First-principles data

We ran SCAN on tetragonal BTO [P4mm, no. 99] and found that its unit cell volume is 64.97 Å³, its number of formula units Z is 1 and its volume per atom is 12.99 Å³.
When NbZrGe2O8 [P-42m, no. 111] is calculated with PBEsol, the unit cell volume (12 atoms) is 127.1 Å³.
When Ba6In2O9 [I4/m, no. 87] is calculated with r²SCAN, the unit cell volume is 661.0 Å³, the number of atoms in the cell is 34 and the volume per atom is 19.44 Å³.
When Ti3ZrO8 [P-42m, no. 111] is calculated with MACE-MPA-0 (machine-learned potential), the unit cell volume is 128.6 Å³ and the number of formula units Z is 1.
We ran PBEsol on TiAgCuRu [P4mm, no. 99] and found that its unit cell volume (4 atoms) is 57.11 Å³.
We ran r²SCAN on MgHgGeSiAsP3 [P1, no. 1] and found that its unit cell volume is 177.6 Å³ and its number of formula units Z is 1.
When C2H3AuClN [P2_1/m, no. 11] is calculated with r2SCAN+D3(BJ), the unit cell volume is 216.7 Å³ and the number of formula units Z is 2.
When Mn2Ir3Al [Cmmm, no. 65] is calculated with r²SCAN, the unit cell volume (12 atoms) is 165.4 Å³.
We ran r²SCAN on GaTi2SiN5 [C2/m, no. 12] and found that its unit cell volume is 1152 Å³ and its number of atoms in the cell is 108.
When V2MoSnH [Ama2] is calculated with r²SCAN, the unit cell volume is 256.6 Å³, the number of formula units Z is 4 and the volume per atom is 12.83 Å³.
When SnGe2Te3 [P4/mmm, no. 123] is calculated with r²SCAN, the unit cell volume (12 atoms) is 343.8 Å³.
We ran HISS on La6PdIn2 [P-62m, no. 189] and found that its unit cell volume (9 atoms) is 295.3 Å³.
When rubidium copper trichloride [C2/c, no. 15] is calculated with r²SCAN, the unit cell volume is 1036 Å³, the number of formula units Z is 8 and the volume per atom is 25.91 Å³.
We ran PBE on Ga2Al2NAs3 [Cm] and found that its unit cell volume (32 atoms) is 630.7 Å³ and its volume per atom is 19.71 Å³.
We ran r²SCAN on Ca4SiGeO8 [Cmmm, no. 65] and found that its unit cell volume is 312.3 Å³ and its number of formula units Z is 2.
When AlW3Mo2O12 [Cmmm, no. 65] is calculated with r2SCAN+U, the unit cell volume (36 atoms) is 405.0 Å³ and the volume per atom is 11.25 Å³.